Calculated properties

## trigonal AlSiAsS [P3m1]
r2SCAN+rVV10 results
electron mass (in the ab plane): 0.64 m_e
electron mass (along c): 0.45 m_e

## Sr5TeSe4 [I4/m]
r2SCAN+rVV10 results
electron mass (in the ab plane): 0.41 m_e
electron mass (along c): 0.35 m_e

## rhombohedral PaPm₃Rb₃S₈ [R3̄m]
r2SCAN+rVV10 results
electron mass (in the ab plane): 0.75 m_e
electron mass (along c): 0.93 m_e

## PbWF5 [C2/c]
r2SCAN+U results
electron mass (along b): 0.55 m_e
electron mass (at 3° from c): 0.64 m_e
electron mass (at 3° from the normal to the bc plane): 1.3 m_e

## BaLa2Ti3O10 [Cmcm]
r²SCAN results
electron mass (along a): 0.46 m_e
electron mass (along c): 0.52 m_e

## orthorhombic Y₃BO₆ [Cmc2₁]
r²SCAN results
electron mass (along a): 1.5 m_e
electron mass (along c): 2.5 m_e
electron mass (along b): 10 m_e

## orthorhombic Al₄La₂O₉ [Pbam]
r²SCAN results
electron mass (along c): 3.3 m_e
electron mass (along b): 4.7 m_e
electron mass (along a): 8.2 m_e

## tetragonal SiO₂ [I4/mcm]
r²SCAN results
electron mass (in the ab plane): 0.64 m_e
electron mass (along c): 0.61 m_e
experiment: SiO2 (amorphous): electron mass 0.5 m_e (film, tunnelling effective mass, thermally grown thin oxide, Fowler-Nordheim tunnelling)

## NaCo2TeO6 [R3]
r2SCAN+U results
electron mass (in the ab plane): 5.0 m_e
electron mass (along c): 7.9 m_e

## monoclinic FeSbO₂Br [P2₁]
r2SCAN+U+rVV10 results
electron mass (at 16° from c): 8.3 m_e
electron mass (at 16° from the normal to the bc plane): 13 m_e
electron mass (along b): 20 m_e

## trigonal ZnAgGdP₂ [P3m1]
r²SCAN results
electron mass (in the ab plane): 0.53 m_e
electron mass (along c): 0.48 m_e

## orthorhombic VLiCs₂S₄ [Fddd]
r2SCAN+rVV10 results
electron mass (along a): 1.3 m_e
electron mass (along b): 2.1 m_e
electron mass (along c): 3.2 m_e